Calculated properties

cubic magnesium monosulfide in #216
functional: DFT-HSE06
total spin moment: 0.00 μB per formula unit

cubic YNi$_3$Fe$_4$O$_{12}$ in #204
functional: DFT-r2SCAN
remark: the magnetic order is undecided
total spin moment: 12.98 μB per formula unit